First-principles data

N3 Th1 V1 (No. 161); r²SCAN; calculated density: 9.07 g/cm3; cohesive energy Ec: 6.48 eV per atom
antifluorite sodium monosulfide (No. 225); PBE0@PBE; computed E_gap: 4.17 eV